HSE06 gives tetragonal NaRbTe (space group P4/nmm, #129) a unit cell volume of 225.6 Å³ and a number of atoms in the cell of 6.
r2SCAN gives Mn2Rh3Bi (space group P-3m1) a unit cell volume of 95.33 Å³ and a number of formula units Z of 1.
PBEsol predicts that rhombohedral Bi (space group R3̄m, #166) has a unit cell volume (hexagonal axes, 6 atoms) of 207.6 Å³.
HSE06 predicts that AuCd2AlS4 (space group I-42m) has a unit cell volume of 370.4 Å³ and a number of formula units Z of 2.
r2SCAN gives BaVS3 (space group P63/mmc) a unit cell volume of 440.0 Å³ and a number of atoms in the cell of 20.
HISS+SOC predicts that PtNiAgAl3 (space group P4mm) has a unit cell volume of 84.34 Å³, a number of atoms in the cell of 6 and a volume per atom of 14.06 Å³.
r2SCAN gives Ti12V2Mo2N15 (space group Immm) a unit cell volume (62 atoms) of 599.5 Å³.
PBE+D3(BJ) predicts that orthorhombic WReTiNbS₈ (space group Pmm2, #25) has a unit cell volume of 211.0 Å³ and a number of formula units Z of 1.
r2SCAN gives tetragonal Ni₂La₃Si₂N₃ (space group I4/mmm, #139) a unit cell volume (Z = 2) of 318.8 Å³ and a volume per atom of 15.94 Å³.
revPBE predicts that InAs has a unit cell volume (8 atoms) of 240.7 Å³ and a volume per atom of 30.09 Å³.
r2SCAN predicts that monoclinic SnCaSr₂Se₄ (space group P2/m, #10) has a unit cell volume (8 atoms) of 232.1 Å³.
HSE06 gives orthorhombic GeBi₂S₂Te₂ (space group Pmm2, #25) a unit cell volume of 434.5 Å³, a number of formula units Z of 2 and a volume per atom of 31.04 Å³.
HSE06 predicts that orthorhombic InYN₂ (space group Pnma, #62) has a unit cell volume (16 atoms) of 252.5 Å³.
MACE-MPA-0 (machine-learned potential) predicts that tetragonal SrCaO₂ (space group P4/mmm, #123) has a unit cell volume of 63.73 Å³ and a number of formula units Z of 1.
PET-OMat-S+D3(BJ) (machine-learned potential) predicts that hexagonal GaInS₂ (space group P6₃mc, #186) has a unit cell volume of 190.7 Å³, a number of formula units Z of 2 and a volume per atom of 23.83 Å³.
SevenNet-l3i5+D3(BJ) (machine-learned potential) predicts that Sr2ScNbO6 (space group P4/mmm) has a unit cell volume of 135.3 Å³ and a number of formula units Z of 1.
HSE06 predicts that eulytine (Bi₄Si₃O₁₂) has a unit cell volume (76 atoms) of 1111 Å³ and a volume per atom of 14.62 Å³.
r2SCAN gives tetragonal SnCo₂FeN (space group P4/mmm, #123) a unit cell volume (5 atoms) of 57.30 Å³.
r²SCAN+rVV10 predicts that monoclinic Bi₃Tm₂Tl₅Te₁₀ (space group C2/m, #12) has a unit cell volume of 1370 Å³ and a number of atoms in the cell of 40.
r²SCAN+U+rVV10 gives monoclinic Fe₂O₂(OH)₂·H₂O (space group P2₁, #4) a unit cell volume of 168.3 Å³ and a number of formula units Z of 2.
r2SCAN predicts that monoclinic Al₇Zn₃Ag₂ (space group P2/m, #10) has a unit cell volume of 199.9 Å³, a number of formula units Z of 1 and a volume per atom of 16.66 Å³.
r²SCAN-L predicts that Sc3AgAl2 (space group P4/mmm) has a unit cell volume of 116.5 Å³, a number of atoms in the cell of 6 and a volume per atom of 19.41 Å³.
r2SCAN predicts that triclinic Nb₂Ta₂V (space group P1̄, #2) has a unit cell volume of 85.74 Å³, a number of formula units Z of 1 and a volume per atom of 17.15 Å³.
HSE06+D3 predicts that tetragonal SrS₃ (space group P4̄2₁m, #113) has a unit cell volume of 168.5 Å³, a number of formula units Z of 2 and a volume per atom of 21.06 Å³.
r2SCAN gives orthorhombic CoHf₅ (space group Cmcm, #63) a unit cell volume (24 atoms) of 479.5 Å³ and a volume per atom of 19.98 Å³.
r²SCAN+D3(BJ) predicts that rhombohedral Se (space group R3̄m, #166) has a unit cell volume (hexagonal axes, 6 atoms) of 156.4 Å³ and a volume per atom of 26.06 Å³.
r²SCAN+rVV10 gives orthorhombic Rb₂S₃ (space group Cmc2₁, #36) a unit cell volume (Z = 4) of 589.2 Å³.
r2SCAN gives rhombohedral Co₃Zr (space group R3̄m, #166) a unit cell volume (hexagonal axes, Z = 9) of 480.6 Å³.
PET-MAD-S 1.6 (machine-learned potential) predicts that tetragonal Mo₂Ge (space group I4/mcm, #140) has a unit cell volume of 182.4 Å³ and a number of formula units Z of 4.
r2SCAN gives KBC7 (space group Amm2) a unit cell volume of 236.3 Å³ and a number of atoms in the cell of 18.
PBEsol gives cubic GaZnRuIr (space group F4̄3m, #216) a unit cell volume of 214.6 Å³ and a number of formula units Z of 4.
SevenNet-0 (machine-learned potential) gives tetragonal Al₃Ru₄Mo (space group P4/mmm, #123) a unit cell volume (8 atoms) of 111.4 Å³.